DFT results

r²SCAN run on ScVB3 in Cmcm finished: shear elastic modulus = 207 GPa, elastic modulus (E) = 477 GPa, Poisson's ratio = 0.15, mass per unit volume = 4.46 g/cm3, bulk modulus −V(∂P/∂V) = 226 GPa, A^U = 0.12
PET-OMat-S (machine-learned potential) run on Zn2TiSe2S2 in Fmm2 finished: average volume per atom = 24 Å³ per atom
r²SCAN+rVV10 with HSE06 band edges run on Pt2B(0001)/MgS(100) interface (remark: this method failed a lab check: a barrier's change between two metals on one substrate) finished: n-type Schottky barrier = 1.08 eV, p-type Schottky barrier = 2.76 eV
Stillinger-Weber (force field) run on Zn7Se5Te2 in R3m finished: bulk modulus B = 77 GPa
WC run on HfWMn4 in F-43m finished: calculated bandgap = 0.0 eV
HSE run on Zn2TeSe in Cm, Al on Zn's site, site 2a at 0 0 0 finished: (+/0) level relative to the valence band maximum = 2.09 eV, donor ionization energy (+/0) = 0.02 eV
r²SCAN+rVV10 run on AuSbTe3 in P-1 finished: formation energy from the elements = -0.1 eV atom⁻¹
HSE run on BaCu3O4 in Cmmm, +4.5% uniaxial strain along [001], other dimensions held (remark: doubtful) finished: calculated bandgap = 2.6 eV
r²SCAN run on Cr3FeAl2 in P4mm finished: bulk modulus B = 123 GPa
r²SCAN run on Ba3Mo2As4 in Cmcm finished: total magnetic moment per atom = 0.0 Bohr magnetons per atom
r²SCAN+rVV10 with HSE06 band edges run on alpha-GeTe, aluminum at an interstitial site, in the growth that favours it most (remark: further charges may be stable) finished: E_form at the VBM (q = +3) = 2.16 eV, E_form at the VBM (q = +2) = 2.52 eV
r²SCAN+rVV10 run on Pt2VS6 in P-1 finished: E above hull = 61 meV per atom, cohesive energy (E_coh) = 4.55 eV atom⁻¹, mass per unit volume = 6.02 g/cm3, ΔE_f with SOC = -0.592 eV atom⁻¹
SCAN+rVV10 run on ordered Sc0.25Ga0.5Al0.25N in Cmmm, neutral aluminum vacancy, 32-atom cell, from the pure elements (remark: doubtful: it includes the strain energy of another functional's geometry) finished: ΔE_f = 9.0 eV
r²SCAN run on Sc2ZrIr in Cmcm finished: imaginary part of the interband dielectric function at 0.5 eV = 66, imaginary part of the interband dielectric function at 0.75 eV = 41, imaginary part of the interband dielectric function at 1 eV = 36, imaginary part of the interband dielectric function at 1.25 eV = 30, imaginary part of the interband dielectric function at 1.5 eV = 25, imaginary part of the interband dielectric function at 2 eV = 19
DFT-LDA run on Hf2Ta3WC6 in P-3m1 (remark: doubtful: it includes the strain energy of another functional's geometry) finished: formation energy from the elements = -0.7 eV atom⁻¹
r²SCAN run on CeBS3 in Pna21, at 300 K finished: intragranular κ_lat along the a axis (grain size 100 nm) = 0.78 W/m-K, intragrain lattice thermal conductivity along b for a grain size of 100 nm = 0.94 W/m-K, lattice thermal conductivity along the c axis within a single 100 nm grain = 1.4 W/m-K